Q: What does r2SCAN with HSE06 band edges give for Mo vacancy in MoN2 (space group P63/mmc) (remark: further charges may be stable)?
A: The number of unpaired electrons per defect of charge 0 is 0.00, the number of unpaired electrons per defect of charge -1 is 1, the number of unpaired electrons per defect of charge -3 is 1 and the number of unpaired electrons per defect of charge -4 is 0.00.

Task: estimate the r2SCAN+rVV10 with HSE06 band edges result for a nitrogen vacancy defect in PtO$_{2}$N$_{2}$ (space group R$\bar{3}$m).
Answer: number of unpaired electrons per defect of charge +1 0.00, number of unpaired electrons per defect of charge 0 1, number of unpaired electrons per defect of charge -1 0.00 and number of unpaired electrons per defect of charge -2 1

Task: estimate the r2SCAN with HSE06 band edges result for Sb on Te's site in CaTiTeO6 (space group P312) (remark: further charges may be stable).
Answer: number of unpaired electrons per defect of charge 0 1 and number of unpaired electrons per defect of charge -1 0.00

Task: estimate the r2SCAN with HSE06 band edges result for Fe on Ca's site in Ca3BN3 (space group P4/mmm) (site 1a at 0 0 0).
Answer: number of unpaired electrons per defect of charge +1 3 and number of unpaired electrons per defect of charge 0 4

Task: estimate the r2SCAN+rVV10 with HSE06 band edges result for a bromine-on-selenium substitution in Ba$_{2}$SiSe$_{4}$ (space group P2$_{1}$/m) (site 2e at 0.64 0.25 0.95).
Answer: number of unpaired electrons per defect of charge +1 0.00, number of unpaired electrons per defect of charge 0 1 and number of unpaired electrons per defect of charge -1 0.00

Q: What does r2SCAN+rVV10 with HSE06 band edges give for a tin-on-gallium substitution in AgGaSiSe$_{4}$ (space group I$\bar{4}$)?
A: The number of unpaired electrons per defect of charge +1 is 0.00, the number of unpaired electrons per defect of charge 0 is 1 and the number of unpaired electrons per defect of charge -1 is 0.00.

Task: estimate the r2SCAN with HSE06 band edges result for a selenium vacancy defect in SrCuSeF (space group P4/nmm) (remark: further charges may be stable).
Answer: number of unpaired electrons per defect of charge +2 0.00, number of unpaired electrons per defect of charge 0 0.00 and number of unpaired electrons per defect of charge -1 1

Task: estimate the r2SCAN with HSE06 band edges result for Li on Mg's site in rock-salt MgS (space group Fm-3m) (remark: further charges may be stable).
Answer: number of unpaired electrons per defect of charge 0 1 and number of unpaired electrons per defect of charge -1 0.00

Q: What does r2SCAN with HSE06 band edges give for interstitial H in BaGa2Ge2O8 (space group P21/c)?
A: The number of unpaired electrons per defect of charge +1 is 0.00, the number of unpaired electrons per defect of charge 0 is 1 and the number of unpaired electrons per defect of charge -1 is 0.00.

Task: estimate the r2SCAN with HSE06 band edges result for a zinc-on-lithium substitution in Li$_{5}$ReO$_{6}$ (space group C2/m) (site 4g at 0 0.32 0) (remark: further charges may be stable).
Answer: number of unpaired electrons per defect of charge +1 0.00 and number of unpaired electrons per defect of charge 0 1

Q: What does r2SCAN+rVV10 with HSE06 band edges give for an arsenic-on-sulfur substitution in Ga$_{2}$TeS$_{4}$ (space group I4/m)?
A: The number of unpaired electrons per defect of charge +1 is 0.00, the number of unpaired electrons per defect of charge 0 is 1 and the number of unpaired electrons per defect of charge -1 is 0.00.

Task: estimate the r2SCAN with HSE06 band edges result for substitutional N on the O site (N_O) in KZn2(BO3)Cl2 (space group #155).
Answer: number of unpaired electrons per defect of charge 0 1 and number of unpaired electrons per defect of charge -1 0.00

Task: estimate the r2SCAN+rVV10 with HSE06 band edges result for interstitial tellurium in tetradymite Bi$_{2}$Te$_{2}$S (remark: further charges may be stable).
Answer: number of unpaired electrons per defect of charge +4 0.00, number of unpaired electrons per defect of charge +1 1 and number of unpaired electrons per defect of charge 0 0.00

Q: What does r2SCAN with HSE06 band edges give for Al vacancy in wurtzite AlAs (space group P63mc) (remark: further charges may be stable)?
A: The number of unpaired electrons per defect of charge +3 is 0.00, the number of unpaired electrons per defect of charge 0 is 1, the number of unpaired electrons per defect of charge -1 is 2, the number of unpaired electrons per defect of charge -2 is 1 and the number of unpaired electrons per defect of charge -3 is 0.00.

Task: estimate the r2SCAN with HSE06 band edges result for a cerium-on-lutetium substitution in Lu$_{2}$Mo$_{3}$O$_{12}$ (space group Pbcn).
Answer: number of unpaired electrons per defect of charge +1 0.00 and number of unpaired electrons per defect of charge 0 1

Task: estimate the r2SCAN with HSE06 band edges result for a barium vacancy defect in Ba$_{2}$WO$_{3}$F$_{4}$ (space group Cc) (site 4a at 0 0.12 0).
Answer: number of unpaired electrons per defect of charge +3 1, number of unpaired electrons per defect of charge +2 0.00, number of unpaired electrons per defect of charge -1 1 and number of unpaired electrons per defect of charge -2 0.00